Calculated properties

Within r²SCAN+rVV10, HgVO3 (P-1) is found to have a distance to the convex hull of 0.0 meV per atom, an atomization energy per atom of 4.76 eV per atom, a mass density of 7.09 g/cm³ and an energy of formation including the spin-orbit interaction of -1.910 eV per atom.